[the study of a defect (r2SCAN, against HSE06's band edges)] AgZn₂InTe₄ (No. 121), H interstitial (Hᵢ): E_f(defect) at E_F = (E_V + E_C)/2 for the most favorable chemical potentials = 1.81 eV, formation energy of H_i⁺ at the VBM = 1.08 eV
[DFT-r2SCAN] Sc₂Ni (No. 189): atomic volume = 18.8 A^3/atom
[r2SCAN+rVV10] Rb2AgCrCl6 (P-3m1): E_f = -1.72 eV atom⁻¹
[DFT-r2SCAN] CuNiF₆ (No. 148): calculated density = 4.52 g/cm^3, formation energy with respect to competing phases = 19 meV atom⁻¹, crystal binding energy relative to isolated atoms = 3.52 eV atom⁻¹, DOS at E_F = 0.33 per eV per atom
[PBE] TiC on 2.1 nm HfO2 and 0.5 nm SiO2, cap plane with 1 Sc and 2 Zr, oxygen plane with 3 vacant, contact plane with 4 vacant, second plane with 3 N and 1 O: gate-source threshold voltage = 0.679 V, common logarithm of the gate leakage current per unit area = -6.52 A/cm², areal carrier density in the channel = 0.627 10¹²/cm², effective work function = 4.88 eV, interfacial work of separation = 9.06 J/m^2
[DFT-r2SCAN] HoBiSe (No. 129) (remark: 4f moments left out): magnetic moment = 0.00 μ_B/atom
[DFT-PBE] Rb₃GdI₆ (No. 14): magnetic moment = 0.70 μ_B/atom
[DFT-HSE06] BaMn2N2 (I4/mmm): calculated bandgap = 1.31 eV